Calculated properties

formula & space group & method & remark & result \\
\hline
IrRe$_{7}$ & P6$_{3}$/mmc, #194 & DFT-r2SCAN & with spin-orbit coupling & energy above competing phases 44 meV/atom \\
Pt$_{4}$HgTe$_{3}$ & Cm, #8 & DFT-r2SCAN & - & energy above competing phases 62 meV/atom; states at Fermi level 0.40 per eV per atom \\
Mg$_{6}$Li$_{7}$ & R-3m, #166 & DFT-r2SCAN & - & energy above competing phases 0 meV/atom; cohesive energy 1.69 eV/atom; states at Fermi level 0.41 per eV per atom \\